{"formula": "rhombohedral Sc₄C₂Bi", "sg": "No. 166", "xc": "DFT (r2SCAN)", "plasma frequency [eV]": 3.37, "rms Fermi velocity [×10⁵ m/s]": 5.27, "resistivity times mean free path [×10⁻¹⁶ Ω m²]": 30.5, "lowest plasma frequency [eV]": 1.17, "highest plasma frequency [eV]": 4.05, "resistivity times mean free path along best axis [×10⁻¹⁶ Ω m²]": 22.7}
{"formula": "hexagonal Sn₂Rh₃Ca", "sg": "No. 191", "xc": "DFT (r2SCAN)", "plasma frequency [eV]": 4.83, "rms Fermi velocity [×10⁵ m/s]": 6.21, "resistivity times mean free path [×10⁻¹⁶ Ω m²]": 14.5, "lowest plasma frequency [eV]": 2.73, "highest plasma frequency [eV]": 7.42, "resistivity times mean free path along best axis [×10⁻¹⁶ Ω m²]": 6.86}
{"formula": "monoclinic Am₂CsCl₈", "sg": "No. 12", "xc": "r²SCAN+rVV10", "plasma frequency [eV]": 0.51, "rms Fermi velocity [×10⁵ m/s]": 0.67, "resistivity times mean free path [×10⁻¹⁶ Ω m²]": 139, "lowest plasma frequency [eV]": 0.43, "highest plasma frequency [eV]": 0.58, "resistivity times mean free path along best axis [×10⁻¹⁶ Ω m²]": 111}
{"formula": "La4NiSe3", "sg": "P2/c", "xc": "r²SCAN+rVV10", "plasma frequency [eV]": 1.48, "rms Fermi velocity [×10⁵ m/s]": 2.17, "resistivity times mean free path [×10⁻¹⁶ Ω m²]": 52.4, "lowest plasma frequency [eV]": 1.45, "highest plasma frequency [eV]": 1.52, "resistivity times mean free path along best axis [×10⁻¹⁶ Ω m²]": 49.9}